RbBaF$_{6}$ (Pm$\bar{3}$)
functional: DFT (r2SCAN)
cell volume: 135.2 Å³
number of formula units Z: 1
volume per atom: 16.90 Å³

ScMn$_{5}$ (F$\bar{4}$3m)
functional: r2SCAN-L
remark: not the ground state; doubtful
volume of the conventional unit cell: 397.7 Å³
number of atoms in the cell: 24
volume per atom: 16.57 Å³

YScGa (Pnma)
functional: r2SCAN+SOC
volume of the unit cell: 284.8 Å³
number of formula units Z: 4

W$_{2}$GaC (P6$_{3}$/mmc)
functional: DFT (PBEsol)
unit-cell volume: 104.6 Å³
number of atoms in the cell: 8
volume per atom: 13.08 Å³

SnSe (P6$_{3}$mc)
functional: BEEF-vdW
remark: doubtful: it relaxed to a cell whose proportions differ from the given one's by over 8%
unit cell volume: 264.8 Å³
number of formula units Z: 4

Mg$_{3}$CdPd$_{6}$Si$_{2}$ (R3m)
functional: DFT (r2SCAN)
unit cell volume (hexagonal axes): 578.4 Å³
number of formula units Z: 3

Li$_{4}$Ca$_{3}$SnBi$_{2}$ (I4mm)
functional: r2SCAN+rVV10
cell volume V (Z = 2): 490.0 Å³

Cs$_{2}$CAs$_{2}$ (C2/m)
functional: DFT (PBEsol)
unit-cell volume: 384.5 Å³
number of atoms in the cell: 10

ThOTe (P4/nmm)
functional: SCAN
cell volume (Z = 2): 130.4 Å³

InSbO$_{4}$ (P2/c)
functional: hybrid DFT (HSE06)
volume of the unit cell (Z = 2): 144.2 Å³

Ag$_{7}$Nb$_{8}$O$_{24}$ (R3)
functional: DFT (r2SCAN)
unit cell volume (hexagonal axes): 1448 Å³
number of atoms in the cell: 117

Na$_{6}$Co$_{4}$O$_{9}$Cl (Cm)
functional: r2SCAN+U
volume of the conventional unit cell: 1013 Å³
number of formula units Z: 4

Cs$_{3}$GaBi$_{2}$ (Ibam)
functional: r2SCAN+rVV10
volume of the unit cell (24 atoms): 1107 Å³
volume per atom: 46.13 Å³

La$_{3}$CuSi$_{2}$ (Pnma)
functional: DFT (r2SCAN)
unit cell volume: 632.4 Å³
number of atoms in the cell: 24

W$_{5}$Mo$_{3}$ (P$\bar{4}$m2)
functional: WC
conventional cell volume: 127.4 Å³
number of formula units Z: 1

BiSbSe$_{4}$ (C2/m)
functional: rev-vdW-DF2
cell volume V: 322.6 Å³
number of atoms in the cell: 12

CoMo (Pm$\bar{3}$m)
functional: SCAN
remark: not the ground state
unit cell volume: 26.84 Å³
number of formula units Z: 1

Rh$_{3}$Pd$_{2}$Be$_{3}$ (P4/mmm)
functional: DFT (LDA)
conventional cell volume (8 atoms): 89.52 Å³
volume per atom: 11.19 Å³

LiIrS$_{2}$ (P$\bar{3}$m1)
functional: WC
unit cell volume: 62.93 Å³
number of formula units Z: 1

rhombohedral LaGaO3 (R-3c)
functional: DFT (r2SCAN)
volume of the conventional unit cell (hexagonal axes): 354.9 Å³
number of formula units Z: 6

CrGa (I$\bar{4}$m2)
functional: DFT (PBEsol)
unit cell volume (Z = 8): 228.0 Å³

GaN (P4$_{2}$/mnm)
functional: DFT (r2SCAN)
cell volume (Z = 4): 95.16 Å³

Tl$_{3}$TaSe$_{4}$ (I$\bar{4}$3m)
functional: r2SCAN+rVV10
cell volume: 488.0 Å³
number of atoms in the cell: 16
volume per atom: 30.50 Å³

Ta$_{2}$Nb$_{2}$C$_{3}$ (C2/m)
functional: DFT (r2SCAN)
unit cell volume (Z = 2): 174.6 Å³

Na$_{2}$VF$_{6}$ (P$\bar{3}$m1)
functional: PET-OMat-S (machine-learned potential)
unit cell volume: 117.2 Å³
number of atoms in the cell: 9

ZrTi$_{2}$VGe$_{2}$ (P4mm)
functional: DFT (r2SCAN)
unit cell volume (Z = 1): 99.90 Å³

TiCu$_{2}$Al (P6$_{3}$/mmc)
functional: EAM (force field)
unit cell volume (8 atoms): 123.9 Å³

In$_{4}$GaScN$_{6}$ (Pmm2)
functional: DFT (PBEsol)
volume of the conventional unit cell (Z = 1): 174.4 Å³

ZnInSbTe (R$\bar{3}$m)
functional: r2SCAN+rVV10
unit-cell volume (hexagonal axes, Z = 6): 764.4 Å³

TlCdCl3 (Pnma)
functional: r2SCAN+rVV10
unit cell volume (Z = 4): 514.6 Å³

PaCI (P4/nmm)
functional: r2SCAN+rVV10
volume of the conventional unit cell (6 atoms): 147.8 Å³

Mn2VPO7 (Cm)
functional: DFT (PBEsol)
unit cell volume: 254.4 Å³
number of formula units Z: 2